We ran r²SCAN shifted to the HSE06 gap on triclinic AsBaCr2O10 in #2 and found that its n(0) is 1.97, its high-frequency dielectric constant ε∞ is 3.86, its refractive index at a wavelength of 589 nm is 2.03, its long-wavelength Δn is 0.177, its double refraction for 589 nm light is 0.203 and its reciprocal dispersive power is 20.
We ran r²SCAN shifted to the HSE06 gap on tetragonal Bi2CdO2Se2 in #137 and found that its n(0) is 2.94, its high-frequency dielectric constant ε∞ is 8.62, its refractive index at a wavelength of 589 nm is 3.38, its long-wavelength Δn is 0.187, its double refraction for 589 nm light is 0.428 and its direct-transition absorption onset at α = 1 × 10⁴ cm⁻¹ is 2.13 eV.
When rhombohedral As2O8RbSb in #148 is calculated with r²SCAN shifted to the HSE06 gap, the n(0) is 1.69, the high-frequency dielectric constant ε∞ is 2.86, the refractive index at a wavelength of 589 nm is 1.71, the long-wavelength Δn is 0.048, the double refraction for 589 nm light is 0.053 and the reciprocal dispersive power is 41.
We ran r²SCAN shifted to the HSE06 gap on K2ThNpO6 in Fm-3m and found that its n(0) is 1.98, its high-frequency dielectric constant ε∞ is 3.91, its refractive index at a wavelength of 589 nm is 2.03, its reciprocal dispersive power is 26, its direct-transition absorption onset at α = 1 × 10⁴ cm⁻¹ is 4.65 eV and its computed absorption threshold measured from the band-gap energy is 0.75 eV.
When monoclinic AuCsP2S7 in #15 is calculated with r²SCAN+rVV10 shifted to the HSE06 gap, the n(0) is 2.31, the high-frequency dielectric constant ε∞ is 5.33, the refractive index at a wavelength of 589 nm is 2.49, the long-wavelength Δn is 0.386, the double refraction for 589 nm light is 0.547 and the direct-transition absorption onset at α = 1 × 10⁴ cm⁻¹ is 2.53 eV.
When rhombohedral Ca3LaO6Rh in #167 is calculated with r²SCAN shifted to the HSE06 gap, the n(0) is 2.10, the high-frequency dielectric constant ε∞ is 4.39, the refractive index at a wavelength of 589 nm is 2.15, the long-wavelength Δn is 0.094, the double refraction for 589 nm light is 0.100 and the reciprocal dispersive power is 28.
In experiments on Cu2O7V2 (β, C2/c), the refractive index is 2.055 (at 589 nm). We ran r²SCAN shifted to the HSE06 gap on triclinic Cu2O7V2 in #2 and found that its n(0) is 2.17, its high-frequency dielectric constant ε∞ is 4.71, its refractive index at a wavelength of 589 nm is 2.26, its long-wavelength Δn is 0.175, its double refraction for 589 nm light is 0.202 and its reciprocal dispersive power is 18.
We ran r²SCAN+rVV10 shifted to the HSE06 gap on Li4Y3PuTe8 in R-3m and found that its n(0) is 2.78, its high-frequency dielectric constant ε∞ is 7.70, its refractive index at a wavelength of 589 nm is 3.18, its long-wavelength Δn is 0.158, its double refraction for 589 nm light is 0.376 and its direct-transition absorption onset at α = 1 × 10⁴ cm⁻¹ is 1.49 eV.
When orthorhombic BaMnS4Sn in #43 is calculated with r²SCAN+rVV10 shifted to the HSE06 gap, the n(0) is 2.22, the high-frequency dielectric constant ε∞ is 4.93, the refractive index at a wavelength of 589 nm is 2.33, the long-wavelength Δn is 0.149, the double refraction for 589 nm light is 0.188 and the reciprocal dispersive power is 14.
When monoclinic Pt2S4Sr in #11 is calculated with r²SCAN shifted to the HSE06 gap, the n(0) is 2.85, the high-frequency dielectric constant ε∞ is 8.12, the refractive index at a wavelength of 589 nm is 3.22, the long-wavelength Δn is 0.207, the double refraction for 589 nm light is 0.386 and the direct-transition absorption onset at α = 1 × 10⁴ cm⁻¹ is 2.31 eV.
We ran r²SCAN+rVV10 shifted to the HSE06 gap on trigonal At3CsK2 in #164 and found that its n(0) is 1.81, its high-frequency dielectric constant ε∞ is 3.26, its refractive index at a wavelength of 589 nm is 1.86, its long-wavelength Δn is 0.006, its double refraction for 589 nm light is 0.008 and its reciprocal dispersive power is 20.
We ran r²SCAN+rVV10 shifted to the HSE06 gap on trigonal H2Mg4O6Zn in #164 and found that its n(0) is 1.70, its high-frequency dielectric constant ε∞ is 2.89, its refractive index at a wavelength of 589 nm is 1.72, its long-wavelength Δn is 0.015, its double refraction for 589 nm light is 0.014 and its reciprocal dispersive power is 58.
We ran r²SCAN shifted to the HSE06 gap on Ba4CaTi5O15 in P4/mmm and found that its n(0) is 2.29, its high-frequency dielectric constant ε∞ is 5.26, its refractive index at a wavelength of 589 nm is 2.39, its long-wavelength Δn is 0.004, its double refraction for 589 nm light is 0.005 and its reciprocal dispersive power is 16.
We ran r²SCAN shifted to the HSE06 gap on monoclinic O4PbRbTa in #11 and found that its n(0) is 1.79, its high-frequency dielectric constant ε∞ is 3.22, its refractive index at a wavelength of 589 nm is 1.83, its long-wavelength Δn is 0.061, its double refraction for 589 nm light is 0.069 and its reciprocal dispersive power is 30.
We ran r²SCAN+U shifted to the HSE06 gap on NaFeV2O7 in C2 and found that its n(0) is 2.11, its high-frequency dielectric constant ε∞ is 4.43, its refractive index at a wavelength of 589 nm is 2.20, its long-wavelength Δn is 0.109, its double refraction for 589 nm light is 0.118 and its reciprocal dispersive power is 16.
We ran r²SCAN+rVV10 shifted to the HSE06 gap on triclinic C8H34Al2N6O16P4 in #2 and found that its n(0) is 1.55, its high-frequency dielectric constant ε∞ is 2.39, its refractive index at a wavelength of 589 nm is 1.56, its long-wavelength Δn is 0.008, its double refraction for 589 nm light is 0.008 and its reciprocal dispersive power is 82.
When orthorhombic CuHfS4Sc in #74 is calculated with r²SCAN shifted to the HSE06 gap, the n(0) is 2.97, the high-frequency dielectric constant ε∞ is 8.84, the refractive index at a wavelength of 589 nm is 3.28, the long-wavelength Δn is 0.055, the double refraction for 589 nm light is 0.035 and the direct-transition absorption onset at α = 1 × 10⁴ cm⁻¹ is 0.95 eV.
We ran r²SCAN+U+rVV10 shifted to the HSE06 gap on monoclinic Br8CrLi3Tl3 in #12 and found that its n(0) is 2.00, its high-frequency dielectric constant ε∞ is 4.01, its refractive index at a wavelength of 589 nm is 2.09, its long-wavelength Δn is 0.110, its double refraction for 589 nm light is 0.118 and its direct-transition absorption onset at α = 1 × 10⁴ cm⁻¹ is 2.27 eV.
We ran r²SCAN+U shifted to the HSE06 gap on SrCoAs2O7 in P21/c and found that its n(0) is 1.76, its high-frequency dielectric constant ε∞ is 3.09, its refractive index at a wavelength of 589 nm is 1.78, its long-wavelength Δn is 0.024, its double refraction for 589 nm light is 0.025 and its reciprocal dispersive power is 44.
We ran r²SCAN shifted to the HSE06 gap on InZrF5 in C2/c and found that its n(0) is 1.66, its high-frequency dielectric constant ε∞ is 2.74, its refractive index at a wavelength of 589 nm is 1.69, its long-wavelength Δn is 0.026, its double refraction for 589 nm light is 0.031 and its reciprocal dispersive power is 25.
We ran r²SCAN shifted to the HSE06 gap on monoclinic AcO4Rb2Y in #10 and found that its n(0) is 1.83, its high-frequency dielectric constant ε∞ is 3.36, its refractive index at a wavelength of 589 nm is 1.86, its long-wavelength Δn is 0.064, its double refraction for 589 nm light is 0.070 and its reciprocal dispersive power is 38.
We ran r²SCAN shifted to the HSE06 gap on RbMgInO3 in Cmcm and found that its n(0) is 1.80, its high-frequency dielectric constant ε∞ is 3.23, its refractive index at a wavelength of 589 nm is 1.83, its long-wavelength Δn is 0.009, its double refraction for 589 nm light is 0.010 and its reciprocal dispersive power is 30.
When monoclinic Ag2F5Mn in #15 is calculated with r²SCAN+U shifted to the HSE06 gap, the n(0) is 1.70, the high-frequency dielectric constant ε∞ is 2.88, the refractive index at a wavelength of 589 nm is 1.73, the long-wavelength Δn is 0.109, the double refraction for 589 nm light is 0.118 and the reciprocal dispersive power is 24.
When hexagonal O3PtSr in #186 is calculated with r²SCAN shifted to the HSE06 gap, the n(0) is 2.16, the high-frequency dielectric constant ε∞ is 4.66, the refractive index at a wavelength of 589 nm is 2.23, the long-wavelength Δn is 0.289, the double refraction for 589 nm light is 0.315 and the reciprocal dispersive power is 24.
We ran r²SCAN+rVV10 shifted to the HSE06 gap on cubic AgI6LuRb2 in #225 and found that its n(0) is 2.01, its high-frequency dielectric constant ε∞ is 4.05, its refractive index at a wavelength of 589 nm is 2.10, its reciprocal dispersive power is 16, its direct-transition absorption onset at α = 1 × 10⁴ cm⁻¹ is 3.67 eV and its computed absorption threshold measured from the band-gap energy is 0.42 eV.
We ran r²SCAN+rVV10 shifted to the HSE06 gap on Na6Si2Se7 in C2/c and found that its n(0) is 2.13, its high-frequency dielectric constant ε∞ is 4.52, its refractive index at a wavelength of 589 nm is 2.23, its long-wavelength Δn is 0.014, its double refraction for 589 nm light is 0.016 and its reciprocal dispersive power is 15.
We ran r²SCAN+rVV10 shifted to the HSE06 gap on C13H13NO6 in P-1 and found that its n(0) is 1.81, its high-frequency dielectric constant ε∞ is 3.27, its refractive index at a wavelength of 589 nm is 1.92, its long-wavelength Δn is 0.509, its double refraction for 589 nm light is 0.721 and its direct-transition absorption onset at α = 1 × 10⁴ cm⁻¹ is 3.03 eV.
We ran r²SCAN shifted to the HSE06 gap + spin-orbit coupling on trigonal BiCsF6Zn in #163 and found that its n(0) is 1.54, its high-frequency dielectric constant ε∞ is 2.37, its refractive index at a wavelength of 589 nm is 1.56, its long-wavelength Δn is 0.036, its double refraction for 589 nm light is 0.038 and its reciprocal dispersive power is 36.
We ran r²SCAN shifted to the HSE06 gap on BaGaTaO5 in C2/c and found that its n(0) is 1.94, its high-frequency dielectric constant ε∞ is 3.77, its refractive index at a wavelength of 589 nm is 1.98, its long-wavelength Δn is 0.026, its double refraction for 589 nm light is 0.029 and its reciprocal dispersive power is 35.
When tetragonal CaCl4F4Sr3 in #99 is calculated with r²SCAN shifted to the HSE06 gap, the n(0) is 1.68, the high-frequency dielectric constant ε∞ is 2.81, the refractive index at a wavelength of 589 nm is 1.69, the long-wavelength Δn is 0.017, the double refraction for 589 nm light is 0.018 and the reciprocal dispersive power is 59.
We ran r²SCAN shifted to the HSE06 gap + spin-orbit coupling on orthorhombic AgIn2SbTe2 in #36 and found that its n(0) is 3.61, its high-frequency dielectric constant ε∞ is 13.0, its refractive index at a wavelength of 589 nm is 3.42, its long-wavelength Δn is 0.526, its double refraction for 589 nm light is 0.750 and its direct-transition absorption onset at α = 1 × 10⁴ cm⁻¹ is 0.46 eV.
When tetragonal Ca2N2Ni in #139 is calculated with r²SCAN shifted to the HSE06 gap, the n(0) is 2.45, the high-frequency dielectric constant ε∞ is 5.99, the refractive index at a wavelength of 589 nm is 2.66, the long-wavelength Δn is 0.550, the double refraction for 589 nm light is 0.716 and the direct-transition absorption onset at α = 1 × 10⁴ cm⁻¹ is 2.99 eV.